Computed values

monoclinic Na2PrSmSe4 (P2/m, monoclinic) was studied in r2SCAN+rVV10 (remark: 4f levels left out), where its ΔE_hull equals 2 meV per atom and its crystallographic density Dx equals 5.07 g/cm^3.
monoclinic Na3LaI6 (C2, monoclinic) was studied in r2SCAN+rVV10, where its ΔE_hull equals 32 meV per atom, its cohesive energy Ec equals 3.19 eV/atom, its crystallographic density Dx equals 4.13 g/cm^3 and its formation energy E_f calculated with spin–orbit coupling (SOC) equals -1.545 eV/atom.
Within r2SCAN+U, monoclinic Cu(BF4)F (C2/c, monoclinic) is found to have a ΔE_hull of 0.0 meV per atom and a crystallographic density Dx of 3.31 g/cm^3.
Within r2SCAN+rVV10, monoclinic RbKSiTeS2 (C2/m, monoclinic) is found to have a ΔE_hull of 27 meV per atom, a cohesive energy Ec of 3.66 eV/atom, a crystallographic density Dx of 2.95 g/cm^3 and a formation energy E_f calculated with spin–orbit coupling (SOC) of -1.117 eV/atom.
Within r2SCAN+rVV10, monoclinic calcium phosphide (C2/m, monoclinic) is found to have a ΔE_hull of 0.0 meV per atom, a cohesive energy Ec of 4.08 eV/atom and a crystallographic density Dx of 2.25 g/cm^3. When Ca3P2 (trigonal, R3m) is measured, the density is 2.51 g/cm³.
monoclinic AcP5 (P21/m, monoclinic) was studied in r²SCAN, where its ΔE_hull equals 0.0 meV per atom, its cohesive energy Ec equals 4.10 eV/atom, its crystallographic density Dx equals 4.49 g/cm^3 and its formation energy E_f calculated with spin–orbit coupling (SOC) equals -0.688 eV/atom.
Within r2SCAN+rVV10, tetragonal Cs2TeBr2F4 (I4/mmm, tetragonal) is found to have a ΔE_hull of 91 meV per atom, a cohesive energy Ec of 3.33 eV/atom, a crystallographic density Dx of 3.81 g/cm^3 and a formation energy E_f calculated with spin–orbit coupling (SOC) of -2.151 eV/atom.
triclinic C9H10BrNO4S (P-1, triclinic) was studied in r2SCAN+rVV10, where its ΔE_hull equals 276 meV per atom, its cohesive energy Ec equals 4.68 eV/atom and its crystallographic density Dx equals 1.88 g/cm^3.
Within r²SCAN, Y3MnGaS7 (P63) is found to have a ΔE_hull of 12 meV per atom, a cohesive energy Ec of 5.11 eV/atom and a crystallographic density Dx of 4.09 g/cm^3.
Within r2SCAN+U, K2NpW3O12 (R-3m) is found to have a ΔE_hull of 67 meV per atom and a crystallographic density Dx of 5.94 g/cm^3.
Within r2SCAN+rVV10, triclinic C16H11Cl3O5 (P-1, triclinic) is found to have a ΔE_hull of 233 meV per atom, a cohesive energy Ec of 5.11 eV/atom and a crystallographic density Dx of 1.73 g/cm^3.
Within r2SCAN+U, CsBa2Ti2F11 (I-4m2) is found to have a ΔE_hull of 13 meV per atom and a crystallographic density Dx of 4.14 g/cm^3.
rhombohedral Pu2H4Se (R-3m, rhombohedral) was studied in r²SCAN, where its ΔE_hull equals 0.0 meV per atom, its cohesive energy Ec equals 3.58 eV/atom, its crystallographic density Dx equals 10.05 g/cm^3 and its formation energy E_f calculated with spin–orbit coupling (SOC) equals -0.943 eV/atom.
orthorhombic BaSr2Fe2N4 (Immm, orthorhombic) was studied in r²SCAN, where its ΔE_hull equals 31 meV per atom, its cohesive energy Ec equals 4.45 eV/atom and its crystallographic density Dx equals 4.73 g/cm^3.
cubic Cs2KGdAt6 (Fm-3m, cubic) was studied in r2SCAN+rVV10, where its ΔE_hull equals 59 meV per atom, its crystallographic density Dx equals 5.36 g/cm^3 and its formation energy E_f calculated with spin–orbit coupling (SOC) equals -1.309 eV/atom.
triclinic SrUO2(SeO3)2 (P-1, triclinic) was studied in r²SCAN, where its ΔE_hull equals 0.0 meV per atom, its cohesive energy Ec equals 5.09 eV/atom, its crystallographic density Dx equals 5.13 g/cm^3 and its formation energy E_f calculated with spin–orbit coupling (SOC) equals -2.174 eV/atom.